Calculated properties

Q: What does HSE06 give for a zinc interstitial in columbite-type ZnV₂O₆?
A: The transition level above valence band (+2/+1) is 2.42 eV and the transition level below conduction band (+2/+1) is 1.09 eV.

Q: What does HSE06 give for sulfur on the gallium site in ZnGa₂S₄ [P4̄2m]?
A: The transition level above valence band (+3/+2) is 0.45 eV, the transition level below conduction band (+3/+2) is 2.73 eV, the transition level above valence band (0/-1) is 1.41 eV, the transition level below conduction band (0/-1) is 1.76 eV, the transition level above valence band (-1/-3) is 2.63 eV and the transition level below conduction band (-1/-3) is 0.54 eV.